Computed values

According to r2SCAN meta-GGA, La<sub>5</sub>Zn<sub>4</sub>Ga (P4/mmm) has a formation energy of -0.39 eV/atom.
According to r2SCAN meta-GGA, Ca2SeS (P63/mmc) has a formation energy of -2.35 eV/atom.
According to r2SCAN meta-GGA, LaAu<sub>2</sub>Pb<sub>2</sub> (P4/nmm) has a formation energy of -0.47 eV/atom.
At the PET-OMAD-S (machine-learned potential) level, InBiSe2 (R3m) (R3m order with 55% unlike pairs) shows a formation energy of -0.33 eV/atom.